Simulation summary

RPBE gives Au3Ag/Au(111) (ε = +2%, T = 300 °C, p = 100 Pa) a lowest ΔE for place exchange with the second layer of -0.08 eV, a ΔE‡(O + H) of 0.77 eV and an activation energy for OH + H of 0.26 eV.

PBE gives the osmium (0001) facet at a temperature of 25 °C, a pressure of 100 Pa and a strain of +1.5% a lowest ΔE for place exchange with the second layer of 0.00 eV and an activation energy for OH + H of 0.83 eV.